formula  functional  ideal work of separation (W_sep) [J m-2]  shortest distance across the interface [Å]  interfacial dipole [eV]
I4/mcm AgAuF4(112) on Fd-3m Ge(111)  r2SCAN+rVV10  2.23  1.78  1.44
orthorhombic SrZnO2 (101)/monoclinic Y2SiO5 (10-1)  r2SCAN+rVV10  1.12  1.94  -2.04
triclinic In4Sn3O12 (001)/α-BaCu2S2 (001)  r2SCAN+rVV10  1.44  1.96  2.28
P4/nmm BiOBr(001) on C2/c Y2MoO6(100)  r2SCAN+rVV10  0.36  2.86  -0.42